Computed values

* Sc2NiIn (P4/mmm, no. 123): DFT-LDA density of electronic states g(E) within roughly 0.2 eV on either side of the Fermi level 0.639 states/eV per atom, mean Fermi velocity ⟨vF⟩ 4.386 10⁵ m/s
* Co3Ni3Ru2 (Pmmm, no. 47): DFT (PBEsol) density of electronic states g(E) within roughly 0.2 eV on either side of the Fermi level 1.492 states/eV per atom, spin polarisation of the electronic states near the Fermi level -6.28 %, largest atomic spin magnetic moment 1.065 μ_B
* InB4NP4 (R3m, no. 160), same cell size and shape as GaB4NP4: GFN1-xTB (tight binding) density of electronic states g(E) within roughly 0.2 eV on either side of the Fermi level 0.311 states/eV per atom
* Hf2MoSb (P4/mmm, no. 123): DFT (PBEsol) density of electronic states g(E) within roughly 0.2 eV on either side of the Fermi level 0.691 states/eV per atom, mean Fermi velocity ⟨vF⟩ 4.291 10⁵ m/s, Hill-averaged shear modulus GH 66.02 GPa, VRH-averaged elastic modulus E 172.6 GPa, c11 226.6 GPa, c12 123.7 GPa
* Sc2MgZn (P4/mmm, no. 123), same cell size and shape as Sc2AgZn: DFT (PBEsol) density of electronic states g(E) within roughly 0.2 eV on either side of the Fermi level 1.087 states/eV per atom, mean Fermi velocity ⟨vF⟩ 2.138 10⁵ m/s, ħω_p (directional average) 3.444 eV, basal-plane Drude plasma energy ħω_p 3.486 eV, unscreened plasma frequency along c 3.358 eV, direction-averaged resistivity scaling figure of merit (ρ0λ) 11.64 10⁻¹⁶ Ω m²
* AgRh2CoAl4 (R-3m): GAM density of electronic states g(E) within roughly 0.2 eV on either side of the Fermi level 0.528 states/eV per atom
* Ti8V (I4/mmm): DFT (PBEsol) density of electronic states g(E) within roughly 0.2 eV on either side of the Fermi level 2.052 states/eV per atom
* 1T-Nb2CS2, at 1.5 GPa: r2SCAN+D3(BJ) density of electronic states g(E) within roughly 0.2 eV on either side of the Fermi level 0.281 states/eV per atom
* InBiO2 (R-3m, no. 166), (11-20) facet, 8.4 Å thick layer: HSE06 hybrid DFT density of electronic states g(E) within roughly 0.2 eV on either side of the Fermi level 0.221 states/eV per atom
* Sr2RuCuZn6 (C2/m, no. 12), biaxial ε∥ = +2%, (001) plane: WC density of electronic states g(E) within roughly 0.2 eV on either side of the Fermi level 0.452 states/eV per atom
* KNaCd2Bi2 (P4mm), on the lattice of KNaMg2Bi2: LDA (VWN) density of electronic states g(E) within roughly 0.2 eV on either side of the Fermi level 0.122 states/eV per atom
* TiAuZn (P-3m1, no. 164), same cell size and shape as TiRhZn: PBEsol+SOC density of electronic states g(E) within roughly 0.2 eV on either side of the Fermi level 0.520 states/eV per atom
* V3WSi2C2 (P3m1, no. 156): HSE06 hybrid DFT density of electronic states g(E) within roughly 0.2 eV on either side of the Fermi level 0.401 states/eV per atom
* V6GaSb (Pm-3, no. 200): HSEsol+SOC density of electronic states g(E) within roughly 0.2 eV on either side of the Fermi level 0.974 states/eV per atom
* dihafnium sulfide (P63/mmc, no. 194), uniaxial strain ε = +2.4% along [11-20]: r2SCAN meta-GGA density of electronic states g(E) within roughly 0.2 eV on either side of the Fermi level 0.394 states/eV per atom, strain energy Es 5.385 meV/atom, uniaxial stress (tension positive) 3.635 GPa
* L12 TiCo3 (Pm-3m), +2.4% uniaxial strain along [111]: DFT (PBEsol) (remark: doubtful) density of electronic states g(E) within roughly 0.2 eV on either side of the Fermi level 1.130 states/eV per atom, spin polarisation of the electronic states near the Fermi level -74.02 %
* Ti5NbIr6 (Immm, no. 71), (010) facet, 10.5 Å thick layer: DFT (PBEsol) density of electronic states g(E) within roughly 0.2 eV on either side of the Fermi level 0.609 states/eV per atom
* Ti3Rh2Cu2Al (Pmm2, no. 25): r2SCAN meta-GGA density of electronic states g(E) within roughly 0.2 eV on either side of the Fermi level 0.835 states/eV per atom
* Ti3WRu2 (P4/mmm): optB86b-vdW density of electronic states g(E) within roughly 0.2 eV on either side of the Fermi level 0.588 states/eV per atom
* V3N (P6322, no. 182), same cell size and shape as Co3N: r2SCAN meta-GGA density of electronic states g(E) within roughly 0.2 eV on either side of the Fermi level 1.002 states/eV per atom
* TiZrCu (I4mm, no. 107): DFT (PBEsol) density of electronic states g(E) within roughly 0.2 eV on either side of the Fermi level 0.643 states/eV per atom, mean Fermi velocity ⟨vF⟩ 3.394 10⁵ m/s, ħω_p (directional average) 3.646 eV, basal-plane Drude plasma energy ħω_p 3.768 eV, unscreened plasma frequency along c 3.389 eV, direction-averaged resistivity scaling figure of merit (ρ0λ) 15.32 10⁻¹⁶ Ω m²
* CsCo2P2 (I4/mmm): HSE06 hybrid DFT density of electronic states g(E) within roughly 0.2 eV on either side of the Fermi level 0.189 states/eV per atom, Hill-averaged shear modulus GH 50.69 GPa, VRH-averaged elastic modulus E 121.0 GPa, c11 174.9 GPa, c12 42.96 GPa, c13 26.48 GPa
* NaAc2FeSe6 (Fm-3m, no. 225): DFT-LDA density of electronic states g(E) within roughly 0.2 eV on either side of the Fermi level 0.868 states/eV per atom, spin polarisation of the electronic states near the Fermi level -43.24 %, largest atomic spin magnetic moment 1.825 μ_B
* RuNi (P4/nmm, no. 129): DFT-LDA density of electronic states g(E) within roughly 0.2 eV on either side of the Fermi level 1.246 states/eV per atom, mean Fermi velocity ⟨vF⟩ 3.609 10⁵ m/s